First-principles data

## Zr<sub>2</sub>MoN<sub>3</sub> (Cmcm)
r2SCAN results
conventional cell volume (Z = 4): 270.7 Å³
volume per atom: 11.28 Å³

## SrCa<sub>2</sub>F<sub>6</sub> (I4/mmm)
PET-OMAD-S (machine-learned potential) results
conventional cell volume (18 atoms): 254.3 Å³

## NaUO<sub>3</sub> (Pm-3m)
PBEsol results
conventional cell volume: 77.01 Å³
number of formula units Z: 1

## Zn<sub>4</sub>Pd<sub>6</sub>SnPb (C2/m)
HSE06 results
conventional cell volume: 378.9 Å³
number of atoms in the cell: 24

## MgAg<sub>2</sub>GeSe<sub>4</sub> (I-4)
PET-MAD-S 1.6 (machine-learned potential) results
conventional cell volume: 412.9 Å³
number of formula units Z: 2

## Sc<sub>2</sub>Nb<sub>2</sub>BiAs (Cmcm)
PBEsol results
conventional cell volume (24 atoms): 475.3 Å³

## hexagonal HfMoSe2Te2 (P-6m2)
rVV10 results
conventional cell volume: 154.2 Å³
number of atoms in the cell: 6

## Sr<sub>2</sub>Ca<sub>4</sub>TeSe<sub>5</sub> (C2)
r2SCAN+D3(BJ) results
conventional cell volume: 677.2 Å³
number of formula units Z: 2
volume per atom: 28.21 Å³